r2SCAN meta-GGA gives Al₃CaZn (I4̄m2) an interband imaginary permittivity ε″ at 3 eV of 21 and an interband imaginary permittivity ε″ at 5 eV of 4.3.

r2SCAN meta-GGA predicts that B2 LuRh has an interband imaginary permittivity ε″ at 0.5 eV of 73, an interband imaginary permittivity ε″ at 0.75 eV of 42, an interband imaginary permittivity ε″ at 1 eV of 32, an interband imaginary permittivity ε″ at 1.25 eV of 22, an interband imaginary permittivity ε″ at 1.5 eV of 15 and an interband imaginary permittivity ε″ at 2 eV of 9.7.

r2SCAN meta-GGA gives CuGe₃Zr₅ (P6₃/mcm) an interband imaginary permittivity ε″ at 0.5 eV of 63, an interband imaginary permittivity ε″ at 0.75 eV of 23, an interband imaginary permittivity ε″ at 1 eV of 19, an interband imaginary permittivity ε″ at 1.25 eV of 22, an interband imaginary permittivity ε″ at 1.5 eV of 20 and an interband imaginary permittivity ε″ at 2 eV of 17.

r2SCAN meta-GGA predicts that GeLa₂Pt₆ (C2/m) has an interband imaginary permittivity ε″ at 0.5 eV of 41, an interband imaginary permittivity ε″ at 0.75 eV of 31, an interband imaginary permittivity ε″ at 1 eV of 31, an interband imaginary permittivity ε″ at 1.25 eV of 33, an interband imaginary permittivity ε″ at 1.5 eV of 31 and an interband imaginary permittivity ε″ at 2 eV of 23.

r2SCAN meta-GGA gives Ba₂Ga₄Pd₃Sn (P4̄m2) an interband imaginary permittivity ε″ at 3 eV of 8.2 and an interband imaginary permittivity ε″ at 5 eV of 5.4.

r2SCAN meta-GGA predicts that ScTiAl4 (F-43m) has an interband imaginary permittivity ε″ at 3 eV of 16 and an interband imaginary permittivity ε″ at 5 eV of 12.

r2SCAN meta-GGA predicts that BaGa₄Pt₃ (P4/mmm) has an interband imaginary permittivity ε″ at 3 eV of 8.9 and an interband imaginary permittivity ε″ at 5 eV of 6.3.

r2SCAN meta-GGA gives AuCuLaSn₂ (P4/nmm) an interband imaginary permittivity ε″ at 3 eV of 12 and an interband imaginary permittivity ε″ at 5 eV of 7.2.

r2SCAN meta-GGA gives Ga₉Sr₃Zn₂ (Immm) an interband imaginary permittivity ε″ at 0.5 eV of 98, an interband imaginary permittivity ε″ at 0.75 eV of 52, an interband imaginary permittivity ε″ at 1 eV of 36, an interband imaginary permittivity ε″ at 1.25 eV of 29, an interband imaginary permittivity ε″ at 1.5 eV of 25 and an interband imaginary permittivity ε″ at 2 eV of 29.

r2SCAN meta-GGA predicts that NTa₃Zr₃ (Fd3̄m) has an interband imaginary permittivity ε″ at 0.5 eV of 126, an interband imaginary permittivity ε″ at 0.75 eV of 66, an interband imaginary permittivity ε″ at 1 eV of 45, an interband imaginary permittivity ε″ at 1.25 eV of 38, an interband imaginary permittivity ε″ at 1.5 eV of 24 and an interband imaginary permittivity ε″ at 2 eV of 20.

r2SCAN meta-GGA predicts that Ti3Rh4Cu (P4/mmm) has an interband imaginary permittivity ε″ at 0.5 eV of 48, an interband imaginary permittivity ε″ at 0.75 eV of 46, an interband imaginary permittivity ε″ at 1 eV of 35, an interband imaginary permittivity ε″ at 1.25 eV of 30, an interband imaginary permittivity ε″ at 1.5 eV of 27 and an interband imaginary permittivity ε″ at 2 eV of 24.

r2SCAN meta-GGA predicts that S₄Sc₆Si (Cmcm) has an interband imaginary permittivity ε″ at 3 eV of 5.4 and an interband imaginary permittivity ε″ at 5 eV of 5.9.

r2SCAN meta-GGA gives CaLaNiZn (Amm2) an interband imaginary permittivity ε″ at 0.5 eV of 103, an interband imaginary permittivity ε″ at 0.75 eV of 66, an interband imaginary permittivity ε″ at 1 eV of 42, an interband imaginary permittivity ε″ at 1.25 eV of 24, an interband imaginary permittivity ε″ at 1.5 eV of 24 and an interband imaginary permittivity ε″ at 2 eV of 17.

r2SCAN meta-GGA gives Co₂GaNb₂ (Immm) an interband imaginary permittivity ε″ at 0.5 eV of 68, an interband imaginary permittivity ε″ at 0.75 eV of 50, an interband imaginary permittivity ε″ at 1 eV of 47, an interband imaginary permittivity ε″ at 1.25 eV of 38, an interband imaginary permittivity ε″ at 1.5 eV of 27 and an interband imaginary permittivity ε″ at 2 eV of 24.

r2SCAN meta-GGA predicts that CuSbV (I4/mmm) has an interband imaginary permittivity ε″ at 3 eV of 16 and an interband imaginary permittivity ε″ at 5 eV of 12.

r2SCAN meta-GGA gives Ga₄Ni₂RhY (R3̄m) an interband imaginary permittivity ε″ at 3 eV of 11 and an interband imaginary permittivity ε″ at 5 eV of 9.0.

r2SCAN meta-GGA gives AlPd₃Zn₃ (R3̄m) an interband imaginary permittivity ε″ at 3 eV of 5.1 and an interband imaginary permittivity ε″ at 5 eV of 5.5.

r2SCAN meta-GGA predicts that Rh2ZnGa (P4/mmm) has an interband imaginary permittivity ε″ at 3 eV of 12 and an interband imaginary permittivity ε″ at 5 eV of 4.3.

r2SCAN meta-GGA gives DyP₂Pt₈ (C2/m) an interband imaginary permittivity ε″ at 3 eV of 12 and an interband imaginary permittivity ε″ at 5 eV of 7.6.

r2SCAN meta-GGA gives CRu₆Ta₂ (Fm3̄m) an interband imaginary permittivity ε″ at 3 eV of 37 and an interband imaginary permittivity ε″ at 5 eV of 15.

r²SCAN+rVV10 gives La4Br5Cl (C2/m) an interband imaginary permittivity ε″ at 0.5 eV of 25, an interband imaginary permittivity ε″ at 0.75 eV of 27, an interband imaginary permittivity ε″ at 1 eV of 20, an interband imaginary permittivity ε″ at 1.25 eV of 11, an interband imaginary permittivity ε″ at 1.5 eV of 8.2 and an interband imaginary permittivity ε″ at 2 eV of 5.9.

r2SCAN meta-GGA predicts that Cu₂Sn₃ (P6₃/mmc) has an interband imaginary permittivity ε″ at 0.5 eV of 125, an interband imaginary permittivity ε″ at 0.75 eV of 88, an interband imaginary permittivity ε″ at 1 eV of 61, an interband imaginary permittivity ε″ at 1.25 eV of 38, an interband imaginary permittivity ε″ at 1.5 eV of 34 and an interband imaginary permittivity ε″ at 2 eV of 20.

r2SCAN meta-GGA gives BiPdRh (P4/nmm) an interband imaginary permittivity ε″ at 0.5 eV of 6.7, an interband imaginary permittivity ε″ at 0.75 eV of 23, an interband imaginary permittivity ε″ at 1 eV of 70, an interband imaginary permittivity ε″ at 1.25 eV of 50, an interband imaginary permittivity ε″ at 1.5 eV of 40 and an interband imaginary permittivity ε″ at 2 eV of 23.

r2SCAN meta-GGA gives AsAuV₆ (Pm3̄) an interband imaginary permittivity ε″ at 3 eV of 21 and an interband imaginary permittivity ε″ at 5 eV of 8.8.

r2SCAN meta-GGA predicts that Sr2RhAg (P4/mmm) has an interband imaginary permittivity ε″ at 0.5 eV of 49, an interband imaginary permittivity ε″ at 0.75 eV of 34, an interband imaginary permittivity ε″ at 1 eV of 31, an interband imaginary permittivity ε″ at 1.25 eV of 31, an interband imaginary permittivity ε″ at 1.5 eV of 22 and an interband imaginary permittivity ε″ at 2 eV of 15.

r2SCAN meta-GGA gives Mo₄V (C2/m) an interband imaginary permittivity ε″ at 3 eV of 25 and an interband imaginary permittivity ε″ at 5 eV of 17.

r2SCAN meta-GGA gives La₃PdZn₂ (P4/mmm) an interband imaginary permittivity ε″ at 0.5 eV of 59, an interband imaginary permittivity ε″ at 0.75 eV of 50, an interband imaginary permittivity ε″ at 1 eV of 36, an interband imaginary permittivity ε″ at 1.25 eV of 25, an interband imaginary permittivity ε″ at 1.5 eV of 23 and an interband imaginary permittivity ε″ at 2 eV of 17.

r2SCAN meta-GGA gives SrNiZn2Ga (P4/mmm) an interband imaginary permittivity ε″ at 3 eV of 14 and an interband imaginary permittivity ε″ at 5 eV of 5.2.

r2SCAN meta-GGA gives Ni₂Sn₄Sr₃ (C2/m) an interband imaginary permittivity ε″ at 0.5 eV of 38, an interband imaginary permittivity ε″ at 0.75 eV of 27, an interband imaginary permittivity ε″ at 1 eV of 24, an interband imaginary permittivity ε″ at 1.25 eV of 21, an interband imaginary permittivity ε″ at 1.5 eV of 16 and an interband imaginary permittivity ε″ at 2 eV of 13.

r2SCAN meta-GGA predicts that Au₃Ba₄Br (Cmmm) has an interband imaginary permittivity ε″ at 3 eV of 1.4 and an interband imaginary permittivity ε″ at 5 eV of 5.4.

r2SCAN meta-GGA predicts that Pt₂SiY (Cmcm) has an interband imaginary permittivity ε″ at 3 eV of 14 and an interband imaginary permittivity ε″ at 5 eV of 8.5.

r2SCAN meta-GGA predicts that N₂ScTi₂ (Immm) has an interband imaginary permittivity ε″ at 0.5 eV of 26, an interband imaginary permittivity ε″ at 0.75 eV of 21, an interband imaginary permittivity ε″ at 1 eV of 19, an interband imaginary permittivity ε″ at 1.25 eV of 18, an interband imaginary permittivity ε″ at 1.5 eV of 18 and an interband imaginary permittivity ε″ at 2 eV of 13.